Simulation summary

Q: What does r2SCAN meta-GGA give for ScMn3Si2 [P6/mmm]?
A: The unit cell volume (Z = 1) is 88.26 Å³.

Task: estimate the GGA-PBEsol result for HfTiO<sub>4</sub> (hafnium titanate) [Pc, monoclinic].
Answer: cell volume 128.0 Å³ and number of atoms in the cell 12

Task: estimate the HSE06 hybrid DFT result for ZnAs<sub>2</sub> (zinc diarsenide) [I4<sub>1</sub>22, tetragonal].
Answer: unit-cell volume (12 atoms) 259.8 Å³

Q: What does GGA-PBE give for Ga<sub>3</sub>AlN<sub>4</sub> [Pmc2<sub>1</sub>, orthorhombic]?
A: The unit cell volume (16 atoms) is 183.8 Å³.

Task: estimate the PET-OMat-S (machine-learned potential) result for MnPtSb [P4/nmm, tetragonal].
Answer: volume of the conventional unit cell 123.5 Å³ and number of formula units Z 2

Task: estimate the PET-OMAD-S (machine-learned potential) result for WGeSi [Fdd2, orthorhombic].
Answer: unit-cell volume (24 atoms) 339.4 Å³ and volume per atom 14.14 Å³

Q: What does r2SCAN+rVV10 give for Hg<sub>4</sub>As<sub>6</sub>O<sub>11</sub> [C2/c, monoclinic]?
A: The conventional cell volume (Z = 4) is 1604 Å³ and the volume per atom is 19.10 Å³.

Q: What does GGA-PBE give for SnGeSi<sub>4</sub>N<sub>8</sub> [Pm, monoclinic]?
A: The unit-cell volume is 166.4 Å³ and the number of atoms in the cell is 14.

Q: What does GGA-PBE give for HfZrO<sub>4</sub> (hafnium zirconate) [P-4m2, tetragonal]?
A: The cell volume V (6 atoms) is 67.74 Å³.

Task: estimate the r2SCAN meta-GGA result for Hf<sub>2</sub>Ir [I4/mmm, tetragonal].
Answer: cell volume V 111.2 Å³, number of atoms in the cell 6 and volume per atom 18.54 Å³

Q: What does MACE-MPA-0 (machine-learned potential) give for Ti2SnO6 [P-31m]?
A: The unit cell volume is 100.5 Å³, the number of formula units Z is 1 and the volume per atom is 11.17 Å³.

Task: estimate the PET-MAD-S 1.6 (machine-learned potential) result for CsTlCu<sub>2</sub>Br<sub>3</sub>Cl [P1, triclinic].
Answer: unit cell volume 271.4 Å³ and number of atoms in the cell 8